Computed values

tetragonal ZnBe3Te4 (I-42m, tetragonal); a fit to the RPA's screening (on r2SCAN's bands); reciprocal screening length 1.20 Å⁻¹
MgSe (F-43m); a fit to the RPA's screening (on r2SCAN's bands); reciprocal screening length 1.04 Å⁻¹
SiBr2Cl2 (P21/c); a fit to the RPA's screening (on r2SCAN's bands); reciprocal screening length 1.22 Å⁻¹
orthorhombic BiMg2VO6 (Pnma, orthorhombic); a fit to the RPA's screening (on r2SCAN's bands); reciprocal screening length 1.32 Å⁻¹
rhombohedral CuSbS3 (R-3, rhombohedral); a fit to the RPA's screening (on r2SCAN's bands); reciprocal screening length 1.26 Å⁻¹
orthorhombic Cu2CdSiS4 (Pmn21, orthorhombic); a fit to the RPA's screening (on r2SCAN's bands); reciprocal screening length 1.29 Å⁻¹